First-principles data

## InTaO4 (Pnc2)
DFT-r2SCAN results
peak electromechanical coupling k² of the shear thickness mode: 19.9 %
maximum e31,f of a clamped film: 1.80 C/m2
maximum thin-film energy harvesting figure of merit: 16.0 GPa

## InAuZr (F4̄3m, #216)
DFT-r2SCAN results
peak electromechanical coupling k² of the shear thickness mode: 0.5 %
maximum e31,f of a clamped film: 0.26 C/m2
maximum thin-film energy harvesting figure of merit: 0.33 GPa

## Cu4ZrTe4 (I-42m)
r²SCAN+rVV10 and r²SCAN results
peak electromechanical coupling k² of the shear thickness mode: 0.0 %
maximum e31,f of a clamped film: 0.02 C/m2
maximum thin-film energy harvesting figure of merit: 0 GPa

## V₂CrScO₆ (P1, #1)
r²SCAN+U and HSE06 results
peak electromechanical coupling k² of the shear thickness mode: 5.6 %
maximum e31,f of a clamped film: 1.18 C/m2
maximum thin-film energy harvesting figure of merit: 10.6 GPa

## Zn₂CaTeO₆ (R3, #146)
DFT-r2SCAN results
peak electromechanical coupling k² of the shear thickness mode: 10.1 %
maximum e31,f of a clamped film: 1.15 C/m2
maximum thin-film energy harvesting figure of merit: 12.1 GPa

## BiLaCaSrO₆ (Pc, #7)
DFT-r2SCAN results
peak electromechanical coupling k² of the shear thickness mode: 0.4 %
maximum e31,f of a clamped film: 0.30 C/m2
maximum thin-film energy harvesting figure of merit: 0.48 GPa

## Ga₃Na₄Ge₃O₁₂Cl sodalite
DFT-r2SCAN results
peak electromechanical coupling k² of the shear thickness mode: 2.4 %
maximum e31,f of a clamped film: 0.19 C/m2
maximum thin-film energy harvesting figure of merit: 0.74 GPa

## SeS (P1)
r²SCAN+rVV10 and r²SCAN results
peak electromechanical coupling k² of the shear thickness mode: 42.2 %
maximum e31,f of a clamped film: 0.63 C/m2
maximum thin-film energy harvesting figure of merit: 5.0 GPa

## Ba2MgP2 (Cmc21)
r²SCAN+rVV10 and r²SCAN results
peak electromechanical coupling k² of the shear thickness mode: 4.8 %
maximum e31,f of a clamped film: 0.52 C/m2
maximum thin-film energy harvesting figure of merit: 1.9 GPa

## SnZn₂S₄ (I4̄2m, #121)
DFT-r2SCAN results
peak electromechanical coupling k² of the shear thickness mode: 1.1 %
maximum e31,f of a clamped film: 0.22 C/m2
maximum thin-film energy harvesting figure of merit: 0.59 GPa

## ZnCu₂SiTe₂Se₂ (C2, #5)
DFT-r2SCAN results
peak electromechanical coupling k² of the shear thickness mode: 0.1 %
maximum e31,f of a clamped film: 0.07 C/m2
maximum thin-film energy harvesting figure of merit: 0.1 GPa

## zinc-blende cadmium telluride
r²SCAN+rVV10 and r²SCAN results
peak electromechanical coupling k² of the shear thickness mode: 0.4 %
maximum e31,f of a clamped film: 0.09 C/m2
maximum thin-film energy harvesting figure of merit: 0.1 GPa

## AgIn2SbTe2 (Cmc21)
r²SCAN+rVV10 and r²SCAN results
peak electromechanical coupling k² of the shear thickness mode: 0.5 %
maximum e31,f of a clamped film: 0.16 C/m2
maximum thin-film energy harvesting figure of merit: 0.18 GPa

## Ag2CdSnSe2S2 (Fmm2)
r²SCAN+rVV10 and r²SCAN results
peak electromechanical coupling k² of the shear thickness mode: 4.2 %
maximum e31,f of a clamped film: 0.35 C/m2
maximum thin-film energy harvesting figure of merit: 1.2 GPa

## thallium(I) iodate (R3m, #160)
DFT-r2SCAN results
peak electromechanical coupling k² of the shear thickness mode: 25.8 %
maximum e31,f of a clamped film: 0.87 C/m2

## WPtSrO₆ (P312, #149)
DFT-r2SCAN results
peak electromechanical coupling k² of the shear thickness mode: 1.2 %
maximum e31,f of a clamped film: 0.41 C/m2
maximum thin-film energy harvesting figure of merit: 1.3 GPa

## AlLi₃SiO₅ (Pna2₁, #33)
DFT-r2SCAN results
peak electromechanical coupling k² of the shear thickness mode: 9.5 %
maximum e31,f of a clamped film: 0.68 C/m2
maximum thin-film energy harvesting figure of merit: 7.0 GPa

## C40 CrSi2 (P6222)
DFT-r2SCAN results
peak electromechanical coupling k² of the shear thickness mode: 0.0 %
maximum e31,f of a clamped film: 0.26 C/m2
maximum thin-film energy harvesting figure of merit: 0.1 GPa

## Bi₂Sb₂Te₃Se₃ (R3m, #160)
r²SCAN+rVV10 and r²SCAN results
peak electromechanical coupling k² of the shear thickness mode: 0.8 %
maximum e31,f of a clamped film: 0.36 C/m2
maximum thin-film energy harvesting figure of merit: 0.16 GPa

## Ba4SrMn2O9 (P321)
r²SCAN+U and HSE06 results
peak electromechanical coupling k² of the shear thickness mode: 0.4 %
maximum e31,f of a clamped film: 0.22 C/m2
maximum thin-film energy harvesting figure of merit: 0.36 GPa

## wurtzite copper(I) iodide
r²SCAN+rVV10 and r²SCAN results
peak electromechanical coupling k² of the shear thickness mode: 0.5 %
maximum e31,f of a clamped film: 0.11 C/m2
maximum thin-film energy harvesting figure of merit: 0.22 GPa

## HgCd2SeS2 (Cmc21)
r²SCAN+rVV10 and r²SCAN results
peak electromechanical coupling k² of the shear thickness mode: 4.6 %
maximum e31,f of a clamped film: 0.47 C/m2
maximum thin-film energy harvesting figure of merit: 2.0 GPa

## In₅AuTe₈ (C2, #5)
r²SCAN+rVV10 and r²SCAN results
peak electromechanical coupling k² of the shear thickness mode: 1.2 %
maximum e31,f of a clamped film: 0.20 C/m2
maximum thin-film energy harvesting figure of merit: 0.33 GPa

## InScSr₂S₅ (Cmc2₁, #36)
DFT-r2SCAN results
peak electromechanical coupling k² of the shear thickness mode: 1.4 %
maximum e31,f of a clamped film: 0.08 C/m2
maximum thin-film energy harvesting figure of merit: 0.05 GPa